Simulation summary

Si vacancy in alpha-Si3N4 (space group P31c) (site 6c at 0.08 0.51 0) was studied in r2SCAN with HSE06 band edges (remark: further charges may be stable), where its (3+/2+) defect level above the top of the valence band equals 0.71 eV, its (3+/2+) defect level below the bottom of the conduction band equals 5.42 eV, its (2+/0) defect level above the top of the valence band equals 1.18 eV, its (2+/0) defect level below the bottom of the conduction band equals 4.96 eV, its (0/-) defect level above the top of the valence band equals 1.50 eV and its (0/-) defect level below the bottom of the conduction band equals 4.63 eV.
Mg_Nd in orthorhombic rubidium neodymium molybdenum oxide (RbNdMo2O8) (space group Pbcn) was studied in r2SCAN with HSE06 band edges (remark: 4f levels left out), where its (0/-) defect level above the top of the valence band equals 1.57 eV and its (0/-) defect level below the bottom of the conduction band equals 3.56 eV.
Within r²SCAN, the F_O–F_O pair in C-type Y2O3 is found to have a (2+/0) defect level above the top of the valence band of 3.92 eV, a (0/-) defect level above the top of the valence band of 4.45 eV and a (-/2-) defect level above the top of the valence band of 4.78 eV.
Within r2SCAN with HSE06 band edges, Sc_Y in perovskite ScYO3 (remark: further charges may be stable) is found to have a (0/-) defect level above the top of the valence band of 5.43 eV, a (0/-) defect level below the bottom of the conduction band of 0.90 eV, a (-/2-) defect level above the top of the valence band of 5.76 eV and a (-/2-) defect level below the bottom of the conduction band of 0.57 eV.
H_i in tetragonal ordered Mg0.5Hg0.5Se (space group P-4m2) was studied in DD-RSH-CAM, where its (+/0) defect level above the top of the valence band equals 1.98 eV and its (+/0) defect level below the bottom of the conduction band equals 0.01 eV.
C on O's site in amorphous In2O3 (mean over sites) was studied in r²SCAN (remark: the same calculation in HSE06 failed its lab check; a learned potential made the glass; only 3 of 6 sites gave a value), where its (0/-) defect level above the top of the valence band equals 2.31 eV and its (0/2-) defect level above the top of the valence band equals 2.10 eV.
Sb_Ge in cubic ordered Ge0.125Si0.875 (space group P-43m) was studied in r2SCAN with HSE06 band edges, where its (+/0) defect level above the top of the valence band equals 0.94 eV and its (+/0) defect level below the bottom of the conduction band equals 0.03 eV.
La on Si's site in Si2ON2 (space group Cmc21) was studied in r2SCAN with HSE06 band edges (remark: further charges may be stable), where its (0/-) defect level above the top of the valence band equals 2.06 eV and its (0/-) defect level below the bottom of the conduction band equals 4.55 eV.
Cl on S's site in Au3SbS3 (space group R3c) was studied in r2SCAN with HSE06 band edges, where its (+/0) defect level above the top of the valence band equals 1.26 eV, its (+/0) defect level below the bottom of the conduction band equals 0.75 eV, its (0/-) defect level above the top of the valence band equals 1.72 eV and its (0/-) defect level below the bottom of the conduction band equals 0.29 eV.
Rh_Al in melt-quenched amorphous Al2HfO5 (mean across sites) was studied in HSE06 (remark: this method failed its lab check; a learned potential made the glass), where its (+/0) defect level above the top of the valence band equals 1.50 eV, its (+/0) defect level below the bottom of the conduction band equals 4.23 eV, its (0/-) defect level above the top of the valence band equals 2.95 eV, its (0/-) defect level below the bottom of the conduction band equals 2.78 eV, its (-/2-) defect level above the top of the valence band equals 4.20 eV and its (-/2-) defect level below the bottom of the conduction band equals 1.53 eV.
Within HSE06, the C_Si–S_O pair in quartz (SiO2) (space group P3221) (remark: C_Si–S_O(-2) can rearrange into a lower defect; some electrons of C_Si–S_O(-2) may be the host's own; C_Si–S_O can rearrange into a lower defect; the host may rearrange around C_Si–S_O(-2)) is found to have a (-/2-) defect level above the top of the valence band of 7.28 eV and a (-/2-) defect level below the bottom of the conduction band of 0.50 eV.
The Ge_Al–Zn_Al pair in sapphire (Al2O3) was studied in r²SCAN (remark: some electrons of Ge_Al–Zn_Al(-4) may be the host's own; Ge_Al–Zn_Al(-4) may not be converged), where its (2-/4-) defect level above the top of the valence band equals 7.31 eV.
Sb_Ge in orthorhombic CdCu2GeSe4 was studied in r2SCAN with HSE06 band edges, where its (+/0) defect level above the top of the valence band equals 0.64 eV and its (+/0) defect level below the bottom of the conduction band equals 0.29 eV.
Within HSE06, Sr vacancy in SrCa4O5 (space group C2/m) (remark: further charges may be stable) is found to have a (2+/-) defect level above the top of the valence band of 0.53 eV, a (2+/-) defect level below the bottom of the conduction band of 4.63 eV, a (-/2-) defect level above the top of the valence band of 0.79 eV and a (-/2-) defect level below the bottom of the conduction band of 4.37 eV.
F on Se's site in TmAgSe2 (space group P212121) (site 4a at 0.23 0.58 0.73) was studied in HSE06 (remark: 4f levels left out), where its (+/-) defect level above the top of the valence band equals 1.75 eV and its (+/-) defect level below the bottom of the conduction band equals 0.31 eV.
Ga_i in tetragonal strontium gallium oxide (Sr3Ga2O6) (space group I4/mmm) was studied in HSE06, where its (3+/2+) defect level above the top of the valence band equals 2.64 eV, its (3+/2+) defect level below the bottom of the conduction band equals 0.21 eV, its (2+/+) defect level above the top of the valence band equals 2.64 eV and its (2+/+) defect level below the bottom of the conduction band equals 0.20 eV.
N_i in melt-quenched amorphous HfO2 (mean across sites) was studied in r²SCAN (remark: the same calculation in HSE06 failed its lab check; a learned potential made the glass), where its (+/0) defect level above the top of the valence band equals 1.68 eV, its (0/-) defect level above the top of the valence band equals 1.66 eV, its (-/2-) defect level above the top of the valence band equals 2.52 eV, its (2-/3-) defect level above the top of the valence band equals 1.85 eV, its (+/-) defect level above the top of the valence band equals 1.67 eV and its (-/3-) defect level above the top of the valence band equals 2.18 eV.
The P_Ge–V_Ge pair in hexagonal GeO2 was studied in HSE06 (remark: P_Ge–v_Ge(-3) may not be converged; P_Ge–v_Ge can rearrange into a lower defect), where its (-/3-) defect level above the top of the valence band equals 4.25 eV and its (-/3-) defect level below the bottom of the conduction band equals 1.21 eV.
S on O's site in V2O3(SeO4)2 (space group C2/c) (site 8f at 0.1 0.11 0.62) was studied in HSE06, where its (4+/2+) defect level above the top of the valence band equals 1.27 eV, its (4+/2+) defect level below the bottom of the conduction band equals 2.47 eV, its (2+/0) defect level above the top of the valence band equals 1.97 eV and its (2+/0) defect level below the bottom of the conduction band equals 1.76 eV.
Within DD-RSH-CAM, Ga on As's site in Ga2Al2As2O9 (space group Pbam) (remark: further charges may be stable) is found to have a (0/-) defect level above the top of the valence band of 4.51 eV, a (0/-) defect level below the bottom of the conduction band of 1.81 eV, a (-/2-) defect level above the top of the valence band of 5.37 eV and a (-/2-) defect level below the bottom of the conduction band of 0.95 eV.
Within r2SCAN with HSE06 band edges, Si on B's site in Ag2GaBSe4 (space group I-4) (remark: further charges may be stable) is found to have a (+/-) defect level above the top of the valence band of 1.85 eV and a (+/-) defect level below the bottom of the conduction band of 0.08 eV.
F_i in zinc-blende Ge0.5Si0.5 was studied in r2SCAN with HSE06 band edges, where its (+/-) defect level above the top of the valence band equals 0.41 eV and its (+/-) defect level below the bottom of the conduction band equals 0.69 eV.
Within HSE06, V_N in rhombohedral Ba2NH (space group R-3m) (remark: further charges may be stable) is found to have a (3+/2+) defect level above the top of the valence band of 0.36 eV, a (3+/2+) defect level below the bottom of the conduction band of 1.62 eV, a (2+/+) defect level above the top of the valence band of 1.35 eV and a (2+/+) defect level below the bottom of the conduction band of 0.63 eV.
Within HSE06, P on Si's site in CaMgSi (space group Pnma) is found to have a (+/0) defect level above the top of the valence band of 0.28 eV and a (+/0) defect level below the bottom of the conduction band of 0.01 eV.
Cl_O in tetragonal ordered Hf0.25Zr0.75O2 (space group I-42m) (Wyckoff 8i, at 0.25 0.25 0.85 in direct coordinates) was studied in r2SCAN with HSE06 band edges, where its (+/-) defect level above the top of the valence band equals 4.96 eV and its (+/-) defect level below the bottom of the conduction band equals 0.87 eV.
S vacancy in AgHg2BS4 (space group Pmn21) (site 4b at 0.21 0.68 0.58) was studied in r2SCAN with HSE06 band edges (remark: further charges may be stable), where its (2+/0) defect level above the top of the valence band equals 0.71 eV and its (2+/0) defect level below the bottom of the conduction band equals 0.93 eV.
Within DD-RSH-CAM, Li_i in triclinic AuPS4 (space group P-1) (remark: further charges may be stable) is found to have a (+/0) defect level above the top of the valence band of 1.75 eV and a (+/0) defect level below the bottom of the conduction band of 0.68 eV.
V_O in monoclinic titanium tin oxide (TiSnO3) (space group P21/m) (atomic position 2e: 0.81, 0.25, 0.33) was studied in DD-RSH-CAM, where its (2+/+) defect level above the top of the valence band equals 1.43 eV and its (2+/+) defect level below the bottom of the conduction band equals 2.28 eV.
V_O in tetragonal La4Si2O7Se3 (space group I41/amd) (site multiplicity 16, Wyckoff letter h, frac. coords 0 0.03 0.17) was studied in DD-RSH-CAM (remark: further charges may be stable), where its (2+/0) defect level above the top of the valence band equals 1.84 eV and its (2+/0) defect level below the bottom of the conduction band equals 2.05 eV.
Na on Rb's site in Rb2Na3ReO6 (space group C2/m) was studied in r2SCAN with HSE06 band edges, where its (+/0) defect level above the top of the valence band equals 1.23 eV and its (+/0) defect level below the bottom of the conduction band equals 2.31 eV.
Within HSE06, F_S in orthorhombic HgAg2SiS4 (space group Pmn21) (crystallographic site 2a located at 0, 0.39, 0.87) is found to have a (+/-) defect level above the top of the valence band of 1.25 eV and a (+/-) defect level below the bottom of the conduction band of 0.41 eV.
Within HSE06, N_O in rhombohedral strontium magnesium platinum oxide (Sr3MgPtO6) (space group R-3c) is found to have a (+/0) defect level above the top of the valence band of 0.86 eV, a (+/0) defect level below the bottom of the conduction band of 3.63 eV, a (0/-) defect level above the top of the valence band of 2.07 eV and a (0/-) defect level below the bottom of the conduction band of 2.42 eV.